r2SCAN gives Pd1 Pt3 Si4 Sr2 (space group P-4m2) a density of electronic states at ε_F of 0.42 per eV per atom.
r2SCAN predicts that Ag6 Sr1 Zn2 (space group P4/mmm) has a density of electronic states at ε_F of 0.34 per eV per atom.
r2SCAN predicts that Co2 Ge2 Nd1 (space group I4/mmm) has a density of electronic states at ε_F of 0.54 per eV per atom.
r2SCAN gives Al3 La9 O2 (space group P-3m1) a density of electronic states at ε_F of 0.66 per eV per atom.
r2SCAN gives Al3 Hf1 Ti5 (space group P63/mcm) a density of electronic states at ε_F of 1.00 per eV per atom.
r2SCAN predicts that TaW7 (space group R-3m) has a density of electronic states at ε_F of 0.35 per eV per atom.
r²SCAN+rVV10 gives In1 Sb1 Sn1 (space group P3m1) a density of electronic states at ε_F of 0.36 per eV per atom.
r2SCAN gives Zn4Ga2Al (space group R-3m) a density of electronic states at ε_F of 0.29 per eV per atom.
r2SCAN predicts that Al3 La5 Sr1 (space group P63/mcm) has a density of electronic states at ε_F of 0.95 per eV per atom.
r2SCAN predicts that Bi1 O6 Re2 (space group C2/c) has a density of electronic states at ε_F of 0.25 per eV per atom.
r2SCAN predicts that Ru6 Sb1 Ti5 (space group Immm) has a density of electronic states at ε_F of 0.24 per eV per atom.
r2SCAN predicts that ordered ZrCuSiAs0.5P0.5 (space group P4mm) has a density of electronic states at ε_F of 0.15 per eV per atom.
r²SCAN+U predicts that Am2 Ba1 Mn2 O7 (space group I4/mmm) has a density of electronic states at ε_F of 0.23 per eV per atom.
r2SCAN predicts that Ti2PdCu2 (space group P4/nmm) has a density of electronic states at ε_F of 0.41 per eV per atom.
r2SCAN predicts that Ni2 Pd1 V1 (space group I4/mmm) has a density of electronic states at ε_F of 0.68 per eV per atom.
r2SCAN predicts that Mg5 Zn1 (space group Amm2) has a density of electronic states at ε_F of 0.33 per eV per atom.
r2SCAN gives Cr1 Pd14 Sc1 (space group P4/mmm) a density of electronic states at ε_F of 1.23 per eV per atom.
r2SCAN predicts that rock-salt GeS (space group Fm-3m) has a density of electronic states at ε_F of 0.003 per eV per atom.
r2SCAN predicts that MgZn2-type YRe2 has a density of electronic states at ε_F of 0.71 per eV per atom.
r2SCAN gives IrPdAl2 (space group P4/mmm) a density of electronic states at ε_F of 0.21 per eV per atom.
r2SCAN gives In8 Mg1 (space group I4/mmm) a density of electronic states at ε_F of 0.34 per eV per atom.
r2SCAN gives Fe1 Ge1 Ti1 (space group I4/mmm) a density of electronic states at ε_F of 0.55 per eV per atom.
r2SCAN predicts that Ga1 Ir2 Sc3 (space group P4/mmm) has a density of electronic states at ε_F of 0.39 per eV per atom.
r2SCAN gives Mg4Ag3Ga4 (space group C2/m) a density of electronic states at ε_F of 0.29 per eV per atom.